DFT results

1. LaPdGa₃ in I4̄m2: r2SCAN nearest-neighbour Ga–Ga distance 2.52 Å, minimum Pd–Ga interatomic distance 2.56 Å, minimum La–Ga interatomic distance 3.29 Å
2. MgP₃O₉ in Cc: r2SCAN minimum P–O interatomic distance 1.47 Å, minimum Mg–O interatomic distance 2.01 Å
3. La₃SiN in Pnma: r2SCAN+rVV10 minimum La–N interatomic distance 2.54 Å, minimum La–Si interatomic distance 3.10 Å
4. Ti₃MoSn₂ in Cmmm: r2SCAN minimum Ti–Sn interatomic distance 2.77 Å, minimum Ti–Mo interatomic distance 2.86 Å
5. V3Rh2Ir in Ima2: r2SCAN minimum V–Rh interatomic distance 2.47 Å, minimum V–Ir interatomic distance 2.53 Å, nearest-neighbour V–V distance 2.56 Å
6. MnRhPtCu in F4̄3m: r2SCAN minimum Mn–Rh interatomic distance 2.61 Å, minimum Pt–Cu interatomic distance 2.61 Å, minimum Rh–Cu interatomic distance 2.61 Å
7. Pd₅Pt₃ in R3̄m: r2SCAN nearest-neighbour Pd–Pd distance 2.77 Å, minimum Pd–Pt interatomic distance 2.77 Å, nearest-neighbour Pt–Pt distance 2.77 Å
8. Tl2CaMgCl6 in C2/m: r2SCAN+rVV10 minimum Mg–Cl interatomic distance 2.48 Å, minimum Ca–Cl interatomic distance 2.68 Å, minimum Tl–Cl interatomic distance 3.20 Å
9. CrTa₂O₅N in Cmmm: r2SCAN+U minimum Ta–N interatomic distance 1.94 Å, minimum Ta–O interatomic distance 1.96 Å, minimum Cr–O interatomic distance 1.99 Å, minimum Cr–N interatomic distance 2.00 Å
10. Sn₄As₃Se in Cmmm: r2SCAN+rVV10 minimum Sn–As interatomic distance 2.83 Å, minimum Sn–Se interatomic distance 2.93 Å
11. Li₄MnTi₃S₈ in R3̄m: r2SCAN minimum Ti–S interatomic distance 2.47 Å, minimum Mn–S interatomic distance 2.52 Å, minimum Li–S interatomic distance 2.57 Å
12. La₂ICl₅ in Pm: r2SCAN+rVV10 minimum La–Cl interatomic distance 2.88 Å, minimum La–I interatomic distance 3.29 Å
13. La₈AgAl₂ in Immm: r2SCAN nearest-neighbour La–La distance 2.91 Å, minimum La–Al interatomic distance 3.33 Å, minimum La–Ag interatomic distance 3.34 Å
14. Cu[B(OH)₄]Cl in P4/n: r2SCAN minimum H–O interatomic distance 0.98 Å, minimum B–O interatomic distance 1.47 Å, minimum Cu–O interatomic distance 1.95 Å, minimum H–Cl interatomic distance 2.25 Å
15. SrCa₂MgAu₄ in R3̄m: r2SCAN minimum Mg–Au interatomic distance 2.76 Å, minimum Ca–Au interatomic distance 2.95 Å, minimum Sr–Au interatomic distance 3.25 Å
16. Cs₂InAlSe₄ in C2: r2SCAN+rVV10 minimum Al–Se interatomic distance 2.41 Å, minimum In–Se interatomic distance 2.58 Å, minimum Cs–Se interatomic distance 3.70 Å